compound, symmetry, method, volume per atom [A^3/atom]
Au4CaMg2, I4/mmm, r²SCAN, 19.6